Computed values

* monoclinic Ca6O2Se3 (No. 12): vdW-DF2 frequency of the lowest Γ-point optical mode (negative values denote imaginary frequencies) 37.10 cm-1
* Na2MgZnAs2 (P-4m2): PBEsol frequency of the lowest Γ-point optical mode (negative values denote imaginary frequencies) 78.55 cm-1
* tetragonal Ag5Cu3 (No. 123): r2SCAN+D4 atomic volume 14.9 Å³ per atom
* RuNi2Cu2 (Imm2): PBEsol+DMFT largest persistent d-electron local moment in the paramagnet 0.305 μ_B, largest unscreened (instantaneous) d-shell local moment 1.559 μ_B, m*/m_band 1.564
* HgZnTi2O6 (R3): r2SCAN enthalpy of formation -2.33 eV atom⁻¹
* tetragonal AsCuKO4 (No. 82): r2SCAN+U net magnetization 0.14 μB per atom
* rhombohedral CoGaO3 (No. 148): HSE06 computed Eg^dir 4.23 eV, computed E_gap with SO coupling 4.12 eV
* chalcopyrite zinc tin nitride: PBEsol atomic volume 13.4 Å³ per atom
* rhombohedral F3PS4Sn3 (No. 146): r2SCAN (remark: without LO-TO splitting) highest Γ-point phonon frequency 539 cm-1
* monoclinic ZrO2 (P21/c), Ca on Zr's site next to Sc on Zr's site: r2SCAN (remark: the host may rearrange around Ca_Zr–Sc_Zr(-1); the host may rearrange around Ca_Zr(0)) complex binding energy for (Ca_Zr-Sc_Zr) (q = -1) formed from Ca_Zr (q = 0) + Sc_Zr (q = -1) (energy cost of separating the pair) 0.45 eV
* triclinic Al2HfTe5 (No. 2): r2SCAN+rVV10 density 5.31 g/cm3, formation energy ΔEcp relative to the most competing phases 37 meV/atom, energy of cohesion 4.00 eV atom⁻¹, total DOS at the Fermi energy 0.13 per eV per atom
* Pb7SnS8 (P4/mmm), As substituting for S (site 3 of 4), 1 in 16: r2SCAN (remark: doubtful) substitution energy E_sub 1.73 eV
* monoclinic aluminum orthoniobate (No. 12), vanadium substituting for niobium: r2SCAN with HSE06 band edges (+1/0) donor level above the valence band 0.86 eV, (+1/0) donor level below the conduction band 4.25 eV, (0/−1) acceptor level above the valence band 3.59 eV, (0/−1) acceptor level below the conduction band 1.53 eV
* orthorhombic CdCsSe3Tb (No. 63): r2SCAN+rVV10 and r2SCAN Fröhlich coupling constant α for holes 2.45, binding energy of the hole polaron 50 meV, polaron-renormalized hole effective mass 1.2 m₀, averaged LO-phonon energy ELO 20 meV
* monoclinic GeInNaSe4 (No. 14): DD-RSH-CAM with spin-orbit coupling computed bandgap energy 3.19 eV
* rhombohedral MgNY3 (10-10) surface (No. 167), film thickness 5.9 Å: r2SCAN E_vac − EF 2.95 eV
* matlockite-type bismuth(III) oxychloride: r2SCAN+D4 (remark: without LO-TO splitting) highest Γ-point phonon frequency 487 cm-1
* rock-salt YBi (Fm-3m), neutral Bi vacancy, Bi-rich: r2SCAN+rVV10 ΔEf 3.37 eV
* double perovskite strontium yttrium tantalate, yttrium monovacancy: r2SCAN with HSE06 band edges (+3/+2) triple donor level below the conduction band 4.49 eV, (+2/+1) double donor level below the conduction band 4.10 eV, (−2/−3) triple acceptor level above the valence band 1.51 eV
* orthorhombic AsIn4P3 (No. 38), neutral arsenic monovacancy, As-rich: r2SCAN+rVV10 unrelaxed E_form 3.11 eV, net moment change 0.9 μ_B
* amorphous P0.8La0.2O2.3/4H-SiC heterojunction: r2SCAN with hybrid band edges (remark: a learned potential made the glass; this method failed a lab check: barrier for electrons) conduction band offset (insulator relative to the semiconductor) 4.643 eV
* monoclinic TiSe3 (titanium triselenide) (No. 11), T = 600 K: r2SCAN+rVV10 lattice thermal conductivity along the b axis 3.2 W/mK
* I4/mcm Ta2Ni(110) on P63/mmc LaSeF(0001): r2SCAN+rVV10 smallest cross-interface atomic separation 2.54 Å, interface dipole -0.73 eV
* K2Li(NH2)3 (P42/m), electrons: r2SCAN with spin–orbit coupling maximum power factor per unit relaxation time (PF/τ) at room temperature 3.0 ×10¹⁰ W/(m K² s), maximum power factor per unit relaxation time (PF/τ) at 600 K 8.4 ×10¹⁰ W/(m K² s), maximum power factor per unit relaxation time (PF/τ) at 900 K 15 ×10¹⁰ W/(m K² s)